First-principles data

The F_N–F_N center in wurtzite gallium nitride was studied in hybrid DFT (HSE06) (remark: shallow levels aren't counted), where its highest stable charge state equals 4 e and its lowest stable charge state equals 0 e.
Within hybrid DFT (HSE06), the point defect In_Hf in monoclinic hafnia (P21/c) (remark: the host may rearrange around In_Hf(+1); shallow levels aren't counted) is found to have a highest stable charge state of 1 e.